Within r2SCAN meta-GGA, Ta3W2MoN4 (space group Amm2) is found to have a bulk modulus K of 341 GPa.